[HSE06+D3(BJ)] C4H12CdI2N4Se4 [Fdd2, no. 43]: calculated smallest valence-to-conduction band gap at the same k-point = 3.067 eV
[r2SCAN+SOC] YB6 (yttrium hexaboride) [Pm-3m, no. 221], Ga_B, 1 in every 24 substituted: mean density of states in a window of roughly ±0.4 eV centred on EF = 0.123 states/eV per atom
[r2SCAN with HSE06 band edges] ScGeSbO6 [P42nm, no. 102], Cr_Sc (remark: further charges may be stable; Its formation energy is below zero at every Fermi level, so either the crystal takes up this defect in bulk, or a competing phase that would limit it isn't listed): zero-phonon energy for electron capture at a centre of charge +1 = 2.43 eV, relaxation energy for electron capture in charge state +1 = 0.74 eV, mean phonon energy of the q → q − 1 electron-capture transition with q = +1 = 81 meV, Huang–Rhys factor (lower bound) for electron capture in the +1 charge state = 9.1, classical electron capture barrier ΔEb (initial charge +1) = 0.97 eV, luminescence band maximum for radiative capture of an electron by the defect with charge +1 = 1.69 eV
[r2SCAN meta-GGA] Nb2.5V2.5Se4 [I4/m], random alloy: cell volume per atom = 18 A^3/atom
[r2SCAN meta-GGA] TaNi5Zn2 [I4/mmm, no. 139]: calculated E_gap with SO coupling = 0.00 eV
[r2SCAN+rVV10] MgMoO4 (magnesium molybdate) [C2/c, no. 15]: a-axis hole mass mh,a = 0.91 m₀, hole effective mass perpendicular to the ab plane = 1.3 m₀
[r2SCAN+rVV10] antiperovskite Sr3SnO: ε″ (interband, 3 eV) = 11, ε″ (interband, 5 eV) = 5.7
[r2SCAN+U] TlMgNpBr6 [P-31c, no. 163]: neptunium site moment = 3.78 Bohr magnetons
[r2SCAN+rVV10 with HSE06 band edges] ZrN(100) deposited on ferroelectric orthorhombic HfO2(100) (remark: this method failed a lab check: a barrier's change between two metals on one substrate): ΦBn = 1.19 eV, ΦBp = 4.86 eV
[r2SCAN + SOC] GeS [P4/nmm] (remark: The undoped crystal's own electrons and holes change the coefficient by 10 μV/K or more up to 10¹⁸ per cm³ at 900 K, and the second set's often at heavier doping and lower temperature too. Those values hang on the gap, and on giving electrons and holes the same relaxation time. r2SCAN usually makes a gap too narrow. HSE06 gives these bands a gap of 1.13 eV): σaa/τ at zero doping and T = 600 K = 0.0055 ×10¹⁸ per Ω m s, σaa/τ at zero doping and T = 900 K = 0.19 ×10¹⁸ per Ω m s, relaxation-time-normalized electrical conductivity of the undoped crystal parallel to the c axis at 600 K = 0.0015 ×10¹⁸ per Ω m s, relaxation-time-normalized electrical conductivity of the undoped crystal parallel to the c axis at 900 K = 0.068 ×10¹⁸ per Ω m s
[r2SCAN meta-GGA] HfSi2 contact to Si(110), with interfacial Sr: interfacial energy per unit area (γ_int) = 0.77 J/m^2
[r2SCAN meta-GGA] SrCu4Ag [F-43m, no. 216]: Cu 3d electron count per atom (filled states) = 9.8, DOS-weighted average of E − EF over occupied Cu 3d states = -3.07 eV, Ag 4d electron count per atom (filled states) = 9.9, DOS-weighted average of E − EF over occupied Ag 4d states = -5.05 eV
[r2SCAN+U] Sr3GdCoO6 [R-3c, no. 167]: gadolinium site moment = 6.84 Bohr magnetons
[r2SCAN meta-GGA] V2NiSi2 [Immm, no. 71] (remark: without LO-TO splitting): ω_max(Γ) = 550 cm⁻¹
[r2SCAN+rVV10] ThTe(100) grown on CoB(110), lattice match 3: work of separation per unit area = 4.94 J/m^2, shortest interfacial contact distance = 2.58 angstrom, work function of ThTe minus that of CoB = -1.33 eV
[r2SCAN+rVV10] amorphous lead bismuth barium oxide (Pb0.5Bi0.3Ba0.2O1.15) (remark: a learned potential made the glass; this method failed its lab check; its conductivities tend to be low): harmonic Allen-Feldman heat conductivity at 300 K = 0.327 W/m-K, thermal diffusivity coefficient at 300 K = 0.195 mm²/s
[r2SCAN meta-GGA] VCuZn6 [P4/mmm, no. 123]: g(EF) = 0.41 per eV per atom
[r2SCAN meta-GGA] BaPb2HgF8 [Pmmm, no. 47]: conduction-band effective mass along a = 0.74 m₀, me* along b = 0.93 m₀, electron effective mass me* along the c direction = 1.2 m₀
[HSE06 hybrid DFT] Sc3P2Se [Immm, no. 71], in the unit cell of Sc3As2Se: lowest q = 0 optical phonon frequency ν_opt (minus sign if imaginary) = 126.4 cm⁻¹
[HSE06 hybrid DFT] Ba6SrZr(BO3)6 [R-3, no. 148], H_i: charge-state transition level (-1/+1) referenced to the VBM = 3.53 eV, charge-state transition level (-1/+1) under the CBM = 2.34 eV
[r2SCAN meta-GGA] Sc3NiIr2 [P4/mmm, no. 123]: ε1 at 633 nm = -5.4, Im(ε) at 633 nm = 11
[r2SCAN + SOC] Ca2Pt3O8 [C2/m, no. 12]: VB spin splitting = 0.00 meV, valence-band spin-splitting constant = 0.00 eV Å, conduction-band spin splitting = 0.00 meV, SOC-induced spin-splitting parameter α (conduction band) = 0.00 eV Å
[WC] Ti2GeO6 [P-31m, no. 162]: calculated smallest valence-to-conduction band gap at the same k-point = 2.064 eV
[r2SCAN meta-GGA] TiMnGa2 [P4/mmm, no. 123]: Ti 3d PDOS at EF (states/eV/Ti atom) = 0.88, Mn 3d PDOS at EF (states/eV/Mn atom) = 0.69, Ga 4s PDOS at EF (states/eV/Ga atom) = 0.022, Ga 4p PDOS at EF (states/eV/Ga atom) = 0.18